[r2SCAN meta-GGA] D019 Fe₃Ga: unscreened intraband plasma energy = 4.74 eV, smallest principal Drude plasma energy ħω_p = 3.99 eV, lowest plasmon energy = 17.00 eV, −ε_1/ε_2 at 633 nm = 0.14, percentage of solar radiation absorbed by an opaque slab = 39 %, daylight transmission at 10 nm thickness = 20 %
[r2SCAN+rVV10] NpGeI6 in C2/m: 1L electron affinity = 5.42 eV, layer thickness z_max − z_min from atomic coordinates = 4.15 angstrom, interlayer spacing in the crystal = 6.32 angstrom, shortest interatomic distance between layers = 4.24 angstrom
[HSE06+BSE] strontium orthogermanate in No. 40: n(589 nm) with excitonic effects = 1.899
[G0W0+BSE] C₁₀H₁₆N₂O₂ in No. 2, external pressure of 1.5 GPa: exciton binding energy (lowest direct state) = 1.215 eV, energy of the lowest optically active exciton = 3.879 eV, n(589 nm) with excitonic effects = 1.798
[HSE06 + spin-orbit coupling] RhTeCl in No. 12, p-type conduction: max. power factor/τ (T = 300 K) = 15 ×10¹⁰ W/(m K² s), max. power factor/τ (T = 600 K) = 35 ×10¹⁰ W/(m K² s), max. power factor/τ (T = 900 K) = 47 ×10¹⁰ W/(m K² s)
[r2SCAN + spin-orbit coupling] ordered Hf₀.₅Ti₀.₅O₂ in No. 1, conduction electrons (remark: The electrons are so heavy that they may hop rather than move in bands, which the calculation assumes): S (300 K, doping 1e+18 cm⁻³) = -724 μV/K, S (300 K, doping 1e+19 cm⁻³) = -525 μV/K, S (300 K, doping 1e+20 cm⁻³) = -327 μV/K, S (300 K, doping 1e+21 cm⁻³) = -126 μV/K
[r2SCAN meta-GGA] Ag₂AlSn in No. 123: number of electrons in occupied 5p states per Sn atom = 2.7, occupied Sn 5p band centre relative to E_F = -3.66 eV
[r2SCAN, with independent particles] UNi₂Si₂ in No. 139: 365 nm k value of the film = 1.71, film n at 365 nm = 2.76
[r2SCAN+rVV10] GaAl2Sb3 in Cc: m_e* = 0.27 mₑ
[PET-OMat-S (machine-learned potential)] ordered SnS₀.₄Se₀.₄Te₀.₂ in No. 160: lowest q = 0 optical phonon frequency ν_opt (minus sign if imaginary) = 27.59 cm-1
[r2SCAN meta-GGA] Ca6IrZn in Amm2: plasma frequency ω_p = 2.64 eV, rms Fermi velocity ⟨v_F²⟩^(1/2) = 3.60 ×10⁵ m/s, ρ_0λ product = 27.9 ×10⁻¹⁶ Ω m², ħω_p,min = 2.39 eV, Drude plasma energy (maximum over directions) = 2.84 eV, figure of merit ρλ along the optimal transport axis = 25.7 ×10⁻¹⁶ Ω m²
[PBEsol+DMFT] BaNi2Sn2O7 in I4/mmm (remark: not the ground state): largest long-lived d-shell local moment in the paramagnetic state = 1.889 Bohr magnetons, maximum short-time (τ = 0) d-shell moment = 1.918 Bohr magnetons
[r2SCAN meta-GGA] Ti₂Ga₂Al in No. 83: ε_2 at 0.5 eV excluding the intraband (Drude) term = 51, ε_2 at 0.75 eV excluding the intraband (Drude) term = 33, ε_2 at 1 eV excluding the intraband (Drude) term = 31, ε_2 at 1.25 eV excluding the intraband (Drude) term = 26, ε_2 at 1.5 eV excluding the intraband (Drude) term = 23, ε_2 at 2 eV excluding the intraband (Drude) term = 21
[r2SCAN meta-GGA] YScZn in No. 194: average QTAIM charge of Y = 1.31 e, average QTAIM charge of Sc = 1.06 e, average QTAIM charge of Zn = -2.37 e
[r2SCAN+rVV10] AlCr₄Te₈ in No. 216: d ln M/d ln V = 0.59, modulus of hydrostatic compression = 43.8 GPa
[r2SCAN meta-GGA] KLiN2H4S2O6 in P21: NLO coefficient d_powder = 0.18 pm/V, max. d_SHG (all polarizations parallel) = 0.24 pm/V, Miller's delta = 0.093 pm/V
[r2SCAN+rVV10] film of monoclinic MoO₂ (100) on Ba₃MgNb₂O₉ (0001): minimum distance across the interface d_min = 2.08 angstrom, dipole potential step across the interface = 1.56 eV
[r2SCAN+U] K2NiF4-type Sr₂FeO₄: saturation magnetic polarisation J_s = 0.50 T, P(E_F) = 100 %
[r2SCAN meta-GGA] K4PaNp3O12 in C2/m: m_e* = 7.00 mₑ
[r2SCAN shifted to the HSE06 gap] KH₃Se₂O₈ in No. 14: n at 589 nm along the indicatrix axis 7° from the crystallographic c axis = 1.57, b-axis refractive index at 589 nm = 1.62, refractive index at 589 nm for light polarized almost perpendicular to the bc plane = 1.64
[r2SCAN meta-GGA] Sc₆Co₅Rh in No. 65: plasma frequency ω_p = 3.23 eV, rms Fermi velocity ⟨v_F²⟩^(1/2) = 4.92 ×10⁵ m/s, ρ_0λ product = 24.2 ×10⁻¹⁶ Ω m², ħω_p,min = 3.19 eV, Drude plasma energy (maximum over directions) = 3.26 eV, figure of merit ρλ along the optimal transport axis = 23.4 ×10⁻¹⁶ Ω m²
[DFT (PBEsol)] ordered SrTe₀.₂₅Se₀.₇₅ in No. 123: volume per atom = 31.5 Å3/atom
[HSE06+BSE] Sc₃SbIn₂F₁₄ in No. 44, external pressure of 20 GPa: exciton binding energy (lowest direct state) = 0.883 eV, energy of the lowest optically active exciton = 3.654 eV, n(589 nm) with excitonic effects = 2.004
[HSE06 + spin-orbit coupling] ordered In₀.₅Al₀.₅As in No. 160, p-type conduction: S (300 K, doping 1e+18 cm⁻³) = 365 μV/K, S (300 K, doping 1e+19 cm⁻³) = 191 μV/K, S (300 K, doping 1e+20 cm⁻³) = 95 μV/K, S (300 K, doping 1e+21 cm⁻³) = 33 μV/K